Rb<sub>2</sub>TiCl<sub>4</sub>F<sub>2</sub> (#12) was studied in r2SCAN+rVV10, where its electron DOS effective mass equals 5.0 m₀, its effective conduction band density of states (300 K) equals 2.8e+20 cm⁻³, its CB1–CB2 separation equals 0.56 eV, its hole effective mass equals 1.8 m₀, its density-of-states mass m<sub>d</sub>* for holes equals 2.6 m₀ and its effective density of states at the valence band edge at 300 K equals 1.1e+20 cm⁻³.

EuGeF<sub>6</sub> (#225) was studied in r2SCAN, where its electron DOS effective mass equals 0.33 m₀, its effective conduction band density of states (300 K) equals 4.8e+18 cm⁻³, its energy of the next same-spin conduction band above the lowest conduction band equals 2.77 eV, its spin splitting between the conduction band edges equals 0.23 eV and its ΔE to next VB (same spin) equals 0.00 eV.

C<sub>4</sub>H<sub>7</sub>CdIN<sub>2</sub>OS<sub>2</sub> (#14) was studied in r2SCAN+rVV10, where its electron DOS effective mass equals 5.9 m₀, its effective conduction band density of states (300 K) equals 3.6e+20 cm⁻³, its CB1–CB2 separation equals 0.00 eV, its hole effective mass equals 1.2 m₀, its density-of-states mass m<sub>d</sub>* for holes equals 3.9 m₀ and its effective density of states at the valence band edge at 300 K equals 1.9e+20 cm⁻³.

KBa<sub>2</sub>NpO<sub>5</sub> (potassium barium neptunium oxide) (#71) was studied in r2SCAN, where its electron DOS effective mass equals 26 m₀, its effective conduction band density of states (300 K) equals 3.2e+21 cm⁻³, its energy of the next same-spin conduction band above the lowest conduction band equals 0.00 eV, its hole effective mass equals 43 m₀, its density-of-states mass m<sub>d</sub>* for holes equals 12 m₀ and its effective density of states at the valence band edge at 300 K equals 1e+21 cm⁻³.

CsAgSnCl<sub>6</sub> (cesium silver tin chloride) (#149) was studied in r2SCAN+rVV10, where its electron DOS effective mass equals 1.4 m₀, its effective conduction band density of states (300 K) equals 4.2e+19 cm⁻³, its CB1–CB2 separation equals 2.46 eV, its hole effective mass equals 22 m₀, its density-of-states mass m<sub>d</sub>* for holes equals 22 m₀ and its effective density of states at the valence band edge at 300 K equals 2.6e+21 cm⁻³.

Within r2SCAN+rVV10, Rb<sub>3</sub>ErSc<sub>2</sub>Se<sub>6</sub> (rubidium erbium scandium selenide) (#12) is found to have an electron DOS effective mass of 1.6 m₀, an effective conduction band density of states (300 K) of 5.2e+19 cm⁻³, a CB1–CB2 separation of 0.23 eV, a hole effective mass of 0.65 m₀, a density-of-states mass m<sub>d</sub>* for holes of 1.3 m₀ and an effective density of states at the valence band edge at 300 K of 3.9e+19 cm⁻³.